crystal; space group; theory; remark; result
tetragonal Ti₇Mo; P4/mmm; PET-OMat-S (machine-learned potential); -; volume of the unit cell (Z = 1) 135.3 Å³
orthorhombic P₂MoO₈; Pnnm; PET-OMat-S (machine-learned potential); -; "volume of the unit cell 306.3 Å³; number of formula units Z 2; volume per atom 13.92 Å³"
CoPt8; I4/mmm; HSE06; doubtful; volume of the unit cell (18 atoms) 269.1 Å³
marcasite CoS₂; -; PBEsol; -; volume of the unit cell (Z = 2) 81.70 Å³
orthorhombic ZnIn₂As₂I₂; Pmn2₁; r²SCAN+rVV10; -; "volume of the unit cell 444.9 Å³; number of atoms in the cell 14"
tetragonal BaSrCa₄P₂Bi₂; I4mm; MS2; -; "volume of the unit cell 728.3 Å³; number of formula units Z 2; volume per atom 36.41 Å³"
hexagonal Laves phase CaMg₂; -; PET-OMat (a learned potential that was trained on PBE), at its own relaxed structure and not DFT's; -; volume of the unit cell (Z = 4) 338.6 Å³
orthorhombic CaHfO₃; Pnma; HSE06; -; volume of the unit cell (Z = 4) 254.4 Å³